monoclinic CdGeK2SSe3 (Cm) by PET-OMat-S (machine-learned potential) => volume of the unit cell 454.0 Å³, number of formula units Z 2
triclinic CdMgSSe (P1) by DFT (PBEsol) => volume of the conventional unit cell (8 atoms) 196.4 Å³, volume per atom 24.55 Å³
PbFCl-type BrCaF (P4/nmm) by r2SCAN+rVV10 => unit cell volume (Z = 2) 118.7 Å³
orthorhombic CaCl2 (Pnnm) by DFT (r2SCAN) => volume of the unit cell (Z = 2) 168.4 Å³
Sc3Pt2Sn3 (P-62m) by DFT (r2SCAN) => unit-cell volume (8 atoms) 163.2 Å³
rhombohedral AgBa2Cu2 (R-3m) by r2SCAN+SOC => volume of the conventional unit cell (hexagonal axes) 500.6 Å³, number of formula units Z 3
L12 Fe3Pt by DFT (PBEsol) => volume of the unit cell 49.64 Å³, number of formula units Z 1
tetragonal AgHg2N (P4/mmm) by SevenNet-0 (machine-learned potential) => cell volume V (4 atoms) 101.2 Å³